DFT results

[r2SCAN+SOC] TlPrTe₂ in R3̄m, conduction electrons (remark: The undoped crystal's own electrons and holes change the coefficient by 10 μV/K or more up to 10¹⁸ per cm³ at 600 K and up to 10¹⁹ at 900 K, and the second set's often at heavier doping and lower temperature too. Those values hang on the gap, and on giving electrons and holes the same relaxation time. r2SCAN usually makes a gap too narrow. In the DFT code and without spin-orbit coupling, HSE06 gives these bands a gap of 0.95 eV): highest power factor over relaxation time (300 K) = 21 ×10¹⁰ W/(m K² s), highest power factor over relaxation time (600 K) = 49 ×10¹⁰ W/(m K² s), highest power factor over relaxation time (900 K) = 72 ×10¹⁰ W/(m K² s)
[MACE-MPA-0 (machine-learned potential)] La4Tl2O in I4/mmm: elastic constant C44 = 14.74 GPa, Poisson's ratio (Hill average) = 0.323, longitudinal speed of sound in a polycrystal = 3.163 km/s, transverse speed of sound in a polycrystal = 1.616 km/s, elastic Debye temperature = 173.9 K